* amorphous W79Si21: r2SCAN meta-GGA (remark: a learned potential made the glass; some cells are partly ordered; not converged) thermopower at 300 K -0.2 μV/K
* amorphous W77N18Si5: r2SCAN meta-GGA (remark: a learned potential made the glass; some cells are partly ordered; not converged) thermopower at 300 K -3.2 μV/K